Computed values

[PET-MAD-S 1.6 (machine-learned potential)] Ca₂H₂O₂ClBr (No. 156): unit cell volume (8 atoms) = 132.5 Å³
[DFT (PBEsol)] Ni (Fm-3m): conventional cell volume = 41.50 Å³, number of atoms in the cell = 4
[optB86b-vdW] ordered ZnGa₀.₅Al₁.₅ (No. 164): volume of the unit cell = 97.02 Å³, number of atoms in the cell = 6, volume per atom = 16.17 Å³
[MACE-MPA-0 (machine-learned potential)] Ti2GeO6 (C222): conventional cell volume = 345.2 Å³, number of formula units Z = 2
[PET-MAD-S 1.6+D3(BJ) (machine-learned potential)] LaCuO₂ (No. 194): cell volume V = 142.0 Å³, number of atoms in the cell = 8
[GFN1-xTB (tight binding)] body-centered cubic Ag: cell volume (2 atoms) = 38.09 Å³
[DFT (PBEsol)] CuSn₂ (No. 225): cell volume = 260.9 Å³, number of atoms in the cell = 12
[PET-OMat-S (machine-learned potential)] MgTe (No. 160): unit cell volume (hexagonal axes) = 621.5 Å³, number of atoms in the cell = 18, volume per atom = 34.53 Å³
[SevenNet-l3i5 (machine-learned potential)] MgNiPd₃Ag₄ (No. 44): unit cell volume = 293.1 Å³, number of atoms in the cell = 18
[DFT (r2SCAN)] KNbO3 (Pm-3m): unit cell volume = 63.85 Å³, number of atoms in the cell = 5
[r2SCAN+SOC] TaPt₃ (No. 221): unit cell volume = 62.52 Å³, number of atoms in the cell = 4
[r2SCAN+SOC] Ag₄PbBi (No. 216): cell volume = 521.4 Å³, number of atoms in the cell = 24, volume per atom = 21.72 Å³
[PBEsol+D3] SrAsH (No. 160): unit-cell volume (hexagonal axes, Z = 3) = 189.3 Å³
[r2SCAN+rVV10] TbHoNCl₃ (No. 12): cell volume V (24 atoms) = 528.5 Å³
[PBE+D3(BJ)] WMo3S7Se (P3m1): unit cell volume = 211.5 Å³, number of atoms in the cell = 12, volume per atom = 17.62 Å³
[DFT (r2SCAN)] cubic RbPbBr₃: unit cell volume = 207.5 Å³, number of formula units Z = 1
[DFT (PBEsol)] Zr₂Al₃Ni (No. 166): volume of the conventional unit cell (hexagonal axes, 18 atoms) = 293.1 Å³
[DFT (r2SCAN)] Sc₆FeP₂ (No. 26): unit cell volume (18 atoms) = 343.4 Å³, volume per atom = 19.08 Å³
[PET-MAD-S 1.6+D3(BJ) (machine-learned potential)] Cd₃SSeTe (No. 156): unit cell volume (Z = 1) = 174.5 Å³
[GFN1-xTB (tight binding)] AgCuI2 (P3m1): unit cell volume (Z = 1) = 130.7 Å³, volume per atom = 32.67 Å³
[DFT (r2SCAN)] Zn2TeSe (R3m): unit cell volume (hexagonal axes) = 307.7 Å³, number of atoms in the cell = 12
[PET-OMat-S (machine-learned potential)] BaMgIn₂Ge (No. 44): unit cell volume = 283.9 Å³, number of formula units Z = 2, volume per atom = 28.39 Å³
[DFT (LDA)] ordered Hf₀.₅Zr₀.₅C (No. 123): volume of the conventional unit cell = 48.95 Å³, number of atoms in the cell = 4
[DFT (r2SCAN)] CsCuNi₂S₄ (No. 65): unit cell volume (Z = 2) = 384.5 Å³, volume per atom = 24.03 Å³
[B3LYP] NaGaGeSe₃S (No. 1): volume of the conventional unit cell (7 atoms) = 202.4 Å³
[PET-MAD-S 1.6 (machine-learned potential)] Cs2AuRhF6 (Fm-3m): conventional cell volume = 705.9 Å³, number of formula units Z = 4
[DFT (r2SCAN)] Sn₂Si₄CGe₅ (No. 8): volume of the unit cell (Z = 2) = 514.3 Å³
[r2SCAN+rVV10] TlCuZrS3 (Cmcm): cell volume = 507.6 Å³, number of atoms in the cell = 24
[DFT (PBEsol)] CaCdV₂O₇ (No. 5): volume of the conventional unit cell (Z = 2) = 315.4 Å³
[r2SCAN+D4] CdAlCl₄ (No. 2): unit cell volume (12 atoms) = 329.8 Å³
[DFT (LDA)] AlSeH (P1) (remark: doubtful: the cell isn't fully relaxed): cell volume (Z = 2) = 119.5 Å³
[PBE+D3] InGaAl2O6 (R3): cell volume V (hexagonal axes) = 297.3 Å³, number of atoms in the cell = 30